Calculated properties

DFT (r2SCAN) run on monoclinic Cs2Cd2O3 (C2/m) finished: unit-cell volume (Z = 2) = 301.3 Å³
DFT (PBEsol) run on tetragonal Sr2Zn2BiSbF2 (P4mm) finished: volume of the conventional unit cell (Z = 1) = 173.5 Å³
hybrid DFT (HSE06) run on orthorhombic TaSbO4 (Pnna) finished: unit cell volume = 328.6 Å³, number of atoms in the cell = 24
DFT (PBE) run on HfNi6Ge4Si2 (P6/mmm) finished: cell volume V = 170.4 Å³, number of atoms in the cell = 13, volume per atom = 13.11 Å³
DFT (PBE) run on tetragonal Ge3SnTi2O9 (P4/mmm) finished: cell volume V = 183.5 Å³, number of atoms in the cell = 15, volume per atom = 12.23 Å³
MACE-MPA-0+D3(BJ) (machine-learned potential) run on BaSrHfTiO6 (Pmmm) finished: unit-cell volume (10 atoms) = 133.6 Å³, volume per atom = 13.36 Å³
DFT (r2SCAN) run on monoclinic MnTi2S4 (C2/m) (remark: doubtful) finished: unit cell volume (Z = 2) = 248.4 Å³, volume per atom = 17.74 Å³
hybrid DFT (HSE06) run on monoclinic Ge4SeTe3 (Pm) finished: unit-cell volume = 213.0 Å³, number of formula units Z = 1
r2SCAN+rVV10 run on orthorhombic CdGaSbS (Pca21) finished: cell volume (16 atoms) = 425.1 Å³
DFT (PBEsol) run on tetragonal HfZrSn2As2 (I-4m2) finished: cell volume V (48 atoms) = 1007 Å³
r2SCAN+U run on cubic KMoO3 (Pm-3m) finished: cell volume = 61.05 Å³, number of atoms in the cell = 5
DFT (PBEsol) run on NbMo (Pm-3m) finished: unit cell volume (2 atoms) = 32.52 Å³